Computed values

| compound | space group | system | method | remark | result | observed |
|---|---|---|---|---|---|---|
| CuF6Rh | #163 | - | r2SCAN | - | site-resolved magnetic moment (Cu) 0.99 μB; site-resolved magnetic moment (Rh) 0.34 μB; site-resolved magnetic moment (F) 0.10 μB | - |
| Si | #162 | - | r2SCAN | - | density 2.19 g/cc; energy relative to the most stable decomposition products 94 meV per atom; E_coh per atom 4.57 eV per atom | Si (diamond, Fd-3m): cohesive energy 4.64 eV per atom; Si (phase not stated): density 2.33 g/cm³ (p+ diffused layer) |
| CuC10N2H8Br4 | #2 | - | HSE06 | - | calculated smallest direct band-gap energy Eg,dir 3.19 eV | - |
| AsGaGeSr2 | #11 | - | r2SCAN+rVV10 | - | interband threshold energy Eib 0.78 eV; solar absorptance αs (opaque) 60 %; daylight transmittance of a 10 nm film 37 %; width of the energy range where the principal components of Re ε differ in sign 0.00 eV; mean imaginary part of the interband dielectric function from 800 to 2500 nm 7.9 | - |
| Ge2PdY3Zn3 | #189 | - | r2SCAN | - | elastic stiffness constant C11 138 GPa; elastic stiffness constant C12 39.5 GPa; elastic stiffness constant C13 82.7 GPa; elastic stiffness constant C33 145 GPa; elastic stiffness constant C44 76.1 GPa | - |
| Fe2HfSi | Fm-3m | - | r2SCAN | - | net magnetization 0.0 μB per atom | - |
| Ba3O7Sr4 | #71 | Er_Sr, crystallographic site 4i, (x, y, z) = (0, 0, 0.43) | r2SCAN with HSE06 band edges | 4f levels left out | charge-state transition level (0/+) referenced to the VBM 3.85 eV; charge-state transition level (0/+) under the CBM 0.00 eV | - |
| Lu(CH3ON)2(HCO2)3 | #5 | - | r2SCAN | - | elastic stiffness constant C44 14.7 GPa; elastic stiffness constant C55 12.6 GPa; elastic stiffness constant C66 24.0 GPa; elastic stiffness constant C15 0.8 GPa; elastic stiffness constant C25 -0.3 GPa; elastic stiffness constant C35 -1.4 GPa | - |
| YNb3O6 | R32 | temperature: 300 | HSE06 | - | κL along the highest-κL direction (BTE, HSE06, 300 K) 42.96 W/(m·K); average isotopically pure lattice thermal conductivity at 300 K (BTE, HSE06) 34.38 W/(m·K); Γ_4ph/Γ_total of heat-carrying modes (300 K, BTE, HSE06) 2.4 %; phonon mean free path at 50% cumulative lattice thermal conductivity at 300 K (BTE, HSE06) 53.4 nm; lattice thermal conductivity along the a axis at 300 K from the Boltzmann transport equation with HSE06 42.96 W/(m·K); lattice thermal conductivity κb at 300 K from HSE06 BTE calculations 42.96 W/(m·K) | - |
| AlCa2CuO5 | #46 | absolute temperature 300 K | r2SCAN | - | phonon thermal conductivity in the a direction inside one 100 nm grain 2.6 W/(m·K); phonon thermal conductivity in the b direction inside one 100 nm grain 3.6 W/(m·K); lattice thermal conductivity κL of an individual 100 nm crystallite along the c axis 3.9 W/(m·K) | - |
| BeHg3S4 | P-43m | - | PBEsol | - | E_f -0.4 eV per atom | - |
| AlVZr | #74 | - | r2SCAN | - | logarithmic volume derivative of the magnetic moment 1.84; B 111 GPa | - |
| ClNa3O4W | #129 | - | r2SCAN | - | electron Fröhlich parameter αe 3.46; electron polaron binding energy 149 meV; electron polaron effective mass 1.5 m_e; effective longitudinal optical phonon frequency 41 meV | - |
| Cu2InPt8 | #12 | - | r2SCAN | - | shortest Pt–Cu distance 2.67 Å; distance between nearest platinum atoms 2.72 Å; shortest Pt–In distance 2.78 Å | - |
| O2SSmY | #156 | - | r2SCAN | 4f levels left out | energy above the convex hull 6 meV per atom; density 5.89 g/cc | - |
| B12Cl12Sr | #159 | - | r2SCAN | - | calculated band gap Eg 3.7 eV | - |
| FeO3Pt | #148 | - | MS-PBEl | not the ground state | calculated band gap Eg 0.0 eV | - |
| CoNi2Zn3 | Cmmm | - | r2SCAN | - | G 66.2 GPa; tensile modulus 174 GPa; Poisson's ratio 0.32; density 8.76 g/cc; B 157 GPa; elastic anisotropy (universal index) 3.0 | - |
| ScTiFe4 | F-43m | - | PBEsol | doubtful | V/N 13 A^3/atom | - |
| CdMg2S4Zn | #121 | Vac_Mg^0, μ_Mg at the Mg-rich limit | r2SCAN | - | total moment difference (final − initial) 0.0 μB | - |
| GeAsSe (001) (Pnna)/LiCl (100) (Fm-3m) junction | - | - | r2SCAN+rVV10 | - | W_sep 0.295 J/m^2; closest atomic contact across the interface 2.97 Å; interface dipole (ID) -0.151 eV | - |
| Ag4BiMg5 | #123 | - | r2SCAN | - | L* (CIELAB colour) 93; CIE a* -1; b* value 1; CIELAB chroma C* 1 | - |
| Ni3Te2 | #12 | - | HSE06 | - | calculated band gap Eg 0.0 eV | - |
| BeO4PRb | #33 | - | r2SCAN | - | density 3.39 g/cc; energy relative to the most stable decomposition products -89 meV per atom; E_coh per atom 5.45 eV per atom | - |